First-principles data

- intermetallic ScV3Ru4 in P4/mmm, #123: MACE-MPA-0 (machine-learned potential) (remark: without LO-TO splitting) highest zone-center phonon frequency 334 cm-1
- Ba2La2O5 in Pnma: hybrid DFT (HSE06) electronic permittivity 3.59, refractive index 1.90, birefringence 0.010, reflectance below the gap 0.096, electronic polarisability 20.6 Å³ per formula unit
- cesium strontium dysprosium bromide CsSrDyBr6 in P-31c, #163: r2SCAN+rVV10 hole mass (in the ab plane) 12 m_e, hole mass (along c) 5.0 m_e
- rubidium aluminum iodide RbAlI3 in P21/c, #14, (1 0 -3) facet: r2SCAN+rVV10 surface energy 0.19 J/m2
- copper magnesium oxide Cu2MgO4 in Cmcm, #63: DFT (r2SCAN) shear modulus 87.5 GPa, Young's modulus 227 GPa, Poisson ratio 0.30, density 5.59 g/cm³, hydrostatic bulk modulus 186 GPa, universal anisotropy index 0.67
- lithium zirconium fluoride Li2ZrF6 in P-31m, #162: r2SCAN+rVV10 formation energy -3.72 eV/atom
- t-CPPD (Ca2P2O7·2H2O): hybrid DFT (HSE06) electronic permittivity 2.43, refractive index 1.56, birefringence 0.027, reflectance below the gap 0.048, electronic polarisability 14.4 Å³ per formula unit
- KBi3O4I2 in Amm2, #38: DFT (r2SCAN) distance to the next valence band 0.06 eV
- C20H14N4O4 in P-1: r2SCAN+rVV10 elastic constant (C11) 15.6 GPa, elastic constant (C12) 10.5 GPa, elastic constant (C13) 8.8 GPa, elastic constant (C22) 34.8 GPa, elastic constant (C23) 20.5 GPa, elastic constant (C33) 20.6 GPa
- yttrium nickel silicide Y2Ni3Si5 in Ibam, #72: DFT (r2SCAN) (remark: metallic, and in good metals electrons carry most of the heat) electronic thermal conductivity by Wiedemann Franz at 300 K 32 W/(m K), bulk over shear modulus 1.72, longitudinal sound speed 6.80 km/s, transverse sound speed 3.89 km/s, mean sound speed 4.32 km/s, Debye temperature 523 K, minimum lattice thermal conductivity 1.3 W/(m K)
- Hf3Pt12Ga in P4/mmm: DFT (r2SCAN) (remark: metallic, and in good metals electrons carry most of the heat) bulk over shear modulus 2.47, longitudinal sound speed 4.42 km/s, transverse sound speed 2.26 km/s, mean sound speed 2.54 km/s, Debye temperature 301 K, minimum lattice thermal conductivity 0.79 W/(m K)
- zirconium manganese germanide ZrMnGe2 in P4/nmm, #129, substitutional Zn on the Mn site, 1 out of 8: DFT (r2SCAN) density of states within about 0.4 eV of the Fermi level 0.437 states/eV per atom, spin polarisation near the Fermi level 2.38 %, net spin moment of the cell 25.67 μB, largest spin moment on one atom 3.798 μB
- intermetallic Cu3Ga7 in Im-3m, #229: DFT (r2SCAN) unscreened plasma energy of free electrons 5.96 eV, lowest plasmon 14.41 eV, plasmonic quality −ε1/ε2 at 633 nm 0.93, sunlight absorbed by an opaque piece 19 %, daylight through a 10 nm film 12 %, mean interband ε2 from 800 to 2500 nm 93
- yttrium copper silver germanide Y2Cu3AgGe4 in P-4m2, #115: DFT (r2SCAN) formation energy -0.45 eV/atom
- a-Zr10.7Si5.7Te17O66.7: r2SCAN+rVV10 (remark: a learned potential made the glass) Cahill-Pohl minimum thermal conductivity at 300 K 0.71 W/(m K), Cahill-Pohl minimum thermal conductivity at high temperature 0.75 W/(m K), longitudinal speed of sound 3.85 km/s, transverse speed of sound 2.16 km/s
- CuZn2GaTe4 in I-42m: DFT (r2SCAN) theoretical Kane energy of the transition across the least direct gap 3.33 eV
- Sc4GeS3 in I4/mmm, #139: DFT (r2SCAN) bulk modulus 98 GPa
- barium gallium tantalum oxide Ba4GaTaO8 in Cmmm, #65, at T = 300 K: DFT (r2SCAN) frequency below which heat is carried (50%) 52 cm-1, frequency below which heat is carried (90%) 251 cm-1
- ordered Mg0.5Cd0.5Te in P-4m2, #115, Cd vacancy defect: r2SCAN+rVV10 with HSE06 band edges (remark: further charges may be stable) zero phonon line (electron capture at charge -1) 1.23 eV, relaxation energy (electron capture at charge -1) 0.44 eV, mean phonon energy (electron capture at charge -1) 19 meV, lower bound on the Huang Rhys factor (electron capture at charge -1) 22.8, classical barrier to nonradiative capture (electron capture at charge -1) 0.35 eV, emission peak if radiative (electron capture at charge -1) 0.79 eV
- tin platinum sulfide Sn2PtS6 in C2/m, #12: rev-vdW-DF2 volume 21.5 Å³/atom
- NiZrO3 in R-3: MACE-MPA-0 (machine-learned potential) bulk modulus 151 GPa
- Ag2SnSiTe4 in Fmm2, #42: r2SCAN + SOC (remark: The undoped crystal's own electrons and holes change the coefficient by 10 μV/K or more up to 10¹⁸ per cm³ at 600 K and up to 10¹⁹ at 900 K, and the second set's often at heavier doping and lower temperature too. Those values, of which some even have their sign reversed, hang on the gap, and on giving electrons and holes the same relaxation time. r2SCAN usually makes a gap too narrow. HSE06 gives these bands a gap of 0.70 eV) undoped conductivity over relaxation time (300 K) 0.00040 ×10¹⁸ per Ω m s, undoped conductivity over relaxation time (600 K) 0.075 ×10¹⁸ per Ω m s, undoped conductivity over relaxation time (900 K) 0.57 ×10¹⁸ per Ω m s
- SnGe2STe2 in P3m1, #156: DFT (r2SCAN) volume 27.3 Å³/atom
- Ta2VRh9 in P4/mmm: DFT (r2SCAN) interband ε2 (0.5 eV) 24, interband ε2 (0.75 eV) 32, interband ε2 (1 eV) 56, interband ε2 (1.25 eV) 47, interband ε2 (1.5 eV) 50, interband ε2 (2 eV) 46
- LaSeCl in Pnma, #62: r2SCAN+rVV10 rms displacement at 298 K (La, a) 0.088 Å, rms displacement at 298 K (La, b) 0.084 Å, rms displacement at 298 K (La, c) 0.089 Å, rms displacement at 298 K (Se, a) 0.088 Å, rms displacement at 298 K (Se, b) 0.090 Å, rms displacement at 298 K (Se, c) 0.092 Å
- Ag2CuGaS4 in I-4: DFT (r2SCAN) nearest neighbours (Cu–S) 2.26 Å, nearest neighbours (Ga–S) 2.28 Å, nearest neighbours (Ag–S) 2.49 Å
- Zn2AuAlS4 in R-3m, (10-14) surface: DFT (r2SCAN) surface energy 0.50 J/m2
- Ti8C3ON3 in R-3m, #166: DFT (r2SCAN) nearest neighbours (Ti–O) 2.11 Å, nearest neighbours (Ti–C) 2.12 Å, nearest neighbours (Ti–N) 2.13 Å
- intermetallic Sc4ZrNi5 in P4/mmm, #123: hybrid DFT (HSE06) theoretical band gap 0.00 eV
- Ce3GeO8 in I-42m, #121: DFT (r2SCAN) (remark: without LO-TO splitting) highest zone-center phonon frequency 697 cm-1
- C11H16O2 in P21: r2SCAN + SOC valence spin splitting 1 meV, conduction spin splitting 0.00 meV
- intermetallic Ce4CuIn3 in P4/mmm, #123: DFT-PBEsol volume 23.3 Å³/atom